{"formula": "BaHf(PO4)2", "sg": "C2/m, monoclinic", "xc": "r²SCAN with HSE06 band edges", "remark": "only lower bounds", "n-type doping limit below the CBM [eV]": 1.75}
{"formula": "CsOH·3H2O", "sg": "P21/c", "xc": "r²SCAN+rVV10 with HSE06 band edges", "remark": "only lower bounds", "n-type doping limit below the CBM [eV]": 2.25}
{"formula": "C20H10F2N2O2", "sg": "P-1, triclinic", "xc": "r²SCAN+rVV10 with HSE06 band edges", "n-type doping limit below the CBM [eV]": 1.37}
{"formula": "TiNb3O6", "sg": "R-3, rhombohedral", "xc": "r²SCAN with HSE06 band edges", "n-type doping limit below the CBM [eV]": -0.37}